Computed values

crystal	symmetry	system	method	remark	result
MgZn3 intermetallic	R-3m	-	DFT (r2SCAN)	-	absorption of a small sphere in water (400 to 700 nm) 7.1 μm²/μm³; absorption of a small sphere in water (700 to 1350 nm) 2.5 μm²/μm³
In4Te3S	Fmm2	-	hybrid DFT (HSE06)	-	volume 31.7 Å³ per atom
ZnSm2Y intermetallic	P4mm	-	PET-OMat-S (machine-learned potential)	-	lowest optical phonon at the zone centre (negative if imaginary) 72.73 cm⁻¹
LaPd2Ga intermetallic	Pnma	-	DFT (r2SCAN)	-	volume 19.9 Å³ per atom
trigonal selenium(10-10)/trigonal gallium phosphate (0001)	-	-	r²SCAN+rVV10	-	work of separation 0.66 J/m²; shortest distance across 2.26 Å; interface dipole -3.36 eV
β-gallia	C2/m	vacancy–Ca complex (VGa–CaGa)	hybrid DFT (HSE06)	Ca_Ga–v_Ga(-3) may not be converged; Ca_Ga–v_Ga can rearrange into a lower defect	metastable transition level above valence band (-2/-3) 2.42 eV; metastable transition level below conduction band (-2/-3) 1.77 eV
bcc niobium(110)/cubic sodium selenide (111), fit 2	-	-	r²SCAN+rVV10	-	shortest distance across 2.68 Å; interface dipole 2.43 eV
ZnAs2O4	P21/c	Ge on As's site, site 4e at 0.01 0.73 0.09	r²SCAN+rVV10 with HSE06 band edges	-	unpaired electrons (charge +1) 0.00; unpaired electrons (charge 0) 1; unpaired electrons (charge -1) 0.00
calcium tin germanide Ca2SnGe2	P4/mbm	-	r²SCAN+rVV10	-	formation energy -0.64 eV per atom
Sr7CaAs4	R3m	-	optB88-vdW	-	density of states within about 0.4 eV of the Fermi level 0.585 states/eV per atom
YbBO2(OH)	P2_1/c	-	DFT (r2SCAN)	-	field gradient Vzz (H) 2.22 ×10²¹ V/m²; field gradient's asymmetry (H) 0.14; quadrupole coupling size (H) 0.153 MHz; highest NQR line (H) 0.120 MHz; field gradient Vzz (B) 2.53 ×10²¹ V/m²; field gradient's asymmetry (B) 0.38
rhodium silver germanide Rh2AgGe	Fm-3m	-	hybrid DFT (HSE06)	-	density of states within about 0.2 eV of the Fermi level 0.303 states/eV per atom; mean Fermi velocity 6.561 10⁵ m/s
Sr2SnO4 (strontium orthostannate)	Cmce	electron trapped by its own lattice distortion	DFT (r2SCAN)	no self-trapped carrier was found	trapping energy 0.00 eV
calcite-type scandium borate	-	B self-interstitial (B_i)	hybrid DFT (HSE06)	further charges may be stable	transition level below conduction band (+3/+1) 2.74 eV
LaY3V4O16	C222	-	DFT (r2SCAN)	without LO-TO splitting	highest zone-center phonon frequency 911 cm⁻¹
barium gold fluoride BaAu2F8	I422	-	DFT (r2SCAN)	-	bulk modulus 27 GPa
chromium tantalum fluoride CrTaF6	I4/mmm	-	DFT (r2SCAN)	-	energy above hull 108 meV/atom; cohesive energy 5.12 eV/atom; density 4.19 g/cm³; formation energy with spin-orbit coupling -3.027 eV/atom
Ba2InBi5 intermetallic	I4mm	uniaxial strain ε = -1.2% along [110]	rev-vdW-DF2	-	density of states within about 0.2 eV of the Fermi level 0.560 states/eV per atom
Zn5Se4S	R3m	-	r²SCAN+SOC	-	undoped conductivity over relaxation time (a, 900 K) 6.5e-05 ×10¹⁸ per Ω m s; undoped conductivity over relaxation time (c, 900 K) 5.5e-05 ×10¹⁸ per Ω m s
La4CuGa3 intermetallic	P4/mmm	-	DFT (r2SCAN)	-	interband ε2 (0.5 eV) 36; interband ε2 (0.75 eV) 36; interband ε2 (1 eV) 44; interband ε2 (1.25 eV) 35; interband ε2 (1.5 eV) 33; interband ε2 (2 eV) 25
silver lead iridium chloride Ag2PbIrCl8	P2/m	-	r²SCAN+rVV10	-	site moments (Ag) 0.10 μB; site moments (Ir) 0.22 μB
titanium selenide Ti11Se4	C2/m	-	DFT (r2SCAN)	-	elastic constant (C46) -2.2 GPa
sodium calcium gallium fluoride NaCa2GaF8	Cmmm	-	r²SCAN shifted to the HSE06 gap	-	refractive index at 589 nm (along a) 1.40; refractive index at 589 nm (along b) 1.40; refractive index at 589 nm (along c) 1.42
RbScC2S2O4	P-1	-	DFT (PBEsol)	-	volume 17.9 Å³ per atom